First-principles data

Within r2SCAN+rVV10, La₂BiTe₅ (space group Amm2) is found to have a volume of the unit cell (16 atoms) of 524.3 Å³.
Within PET-OMAD-S (machine-learned potential), pyrite-type SnN₂ is found to have a volume of the unit cell of 131.1 Å³ and a number of formula units Z of 4.
Within r2SCAN+rVV10, alpha-HC(NH₂)₂SnI₃ (space group Amm2) is found to have a volume of the unit cell of 493.9 Å³ and a number of atoms in the cell of 24.
Within r2SCAN+rVV10+SOC, Ta4NiIr7 (space group C2/m) is found to have a volume of the unit cell (24 atoms) of 356.2 Å³.
hexagonal NiSe (space group P6₃/mmc) was studied in RPBE, where its volume of the unit cell equals 63.79 Å³ and its number of atoms in the cell equals 4.
Rb₂HI (space group P4/mmm) was studied in DFT-r2SCAN, where its volume of the unit cell equals 176.1 Å³, its number of formula units Z equals 1 and its volume per atom equals 44.03 Å³.
InS (space group Cmce) was studied in r2SCAN+rVV10, where its volume of the unit cell (16 atoms) equals 360.5 Å³.
Within DFT-HSE06, PdPt₃In₄ (space group Im3̄m) is found to have a volume of the unit cell (Z = 2) of 281.7 Å³ and a volume per atom of 17.61 Å³.